Calculated properties

With DFT (LDA), we obtain for a 2D form of PtSe<sub>2</sub> (two layers, parallel, Se over Se) a binding energy per unit area between the two layers of 0.094 J/m^2.

With DFT-r2SCAN, we obtain for WCoSi [No. 62] a formation energy per atom of -0.30 eV/atom.

With DFT-r2SCAN, we obtain for Tl2Sb [P-62m] a volume per atom of 31.9 Å^3/atom.

With DFT-HSE06, we obtain for Ba<sub>9</sub>Hf<sub>7</sub>O<sub>21</sub>(OH)<sub>4</sub> [No. 1] a theoretical direct band gap of 5.33 eV, a mass density of 7.57 g/cm3 and an energy above the lowest-energy combination of other phases of 25 meV atom⁻¹.

With PET-MAD-S 1.6 (machine-learned potential), we obtain for Ga<sub>5</sub>P<sub>2</sub>As<sub>3</sub> [No. 44] a volume per atom of 21.7 Å^3/atom.

With HSE06@PBE, we obtain for GaBP<sub>2</sub> [No. 156] (+3% biaxial strain in the (0001) plane) a theoretical minimum direct band gap of 1.510 eV.

Calculations on CsIn<sub>2</sub>CrCl<sub>6</sub> [No. 8] with r2SCAN+U yield a mass density of 3.45 g/cm3 and an energy above the lowest-energy combination of other phases of 41 meV atom⁻¹.

With DFT-r2SCAN, we obtain for Ra<sub>2</sub>BaTiO<sub>5</sub> [No. 69] a formation energy per atom of -3.10 eV/atom.

With DFT-r2SCAN, we obtain for RuBe<sub>2</sub> [No. 189] a mass density of 6.26 g/cm3, an energy above the lowest-energy combination of other phases of 357 meV atom⁻¹, a cohesive energy E<sub>c</sub> of 4.61 eV/atom and a N(E<sub>F</sub>) of 0.46 per eV per atom.

With DFT-PBE, we obtain for Li<sub>6</sub>BaSnO<sub>6</sub> [No. 166] a volume per atom of 10.6 Å^3/atom.

With r2SCAN+U, we obtain for AcMoO<sub>3</sub> [No. 62] a magnetic moment per atom of 0.00 μ_B/atom.

Calculations on LiScAl<sub>6</sub> [No. 225] with MS2 (remark: doubtful: it includes the strain energy of another functional's geometry) yield a formation energy per atom of -0.28 eV/atom.

With r2SCAN+rVV10, we obtain for NaAgHgO<sub>2</sub> [No. 107] a formation energy per atom of -0.69 eV/atom.

Calculations on TlGeBrCl<sub>2</sub> [No. 8] with r2SCAN+rVV10 yield a mass density of 4.58 g/cm3, an energy above the lowest-energy combination of other phases of 47 meV atom⁻¹ and a cohesive energy E<sub>c</sub> of 3.04 eV/atom.

With PET-OMat-S (machine-learned potential), we obtain for Na2PdI6 [Fm-3m] a lowest optical phonon frequency at Γ (imaginary shown as negative) of -68.06 cm-1.

With PET-OMAD-S (machine-learned potential), we obtain for Cd<sub>2</sub>MgS<sub>3</sub> [No. 44] a volume per atom of 24.0 Å^3/atom.